Calculated properties

- Ca3NaN [#194], V(N)⁰: r2SCAN+rVV10 vacancy-induced change in total magnetic moment 0.00 μB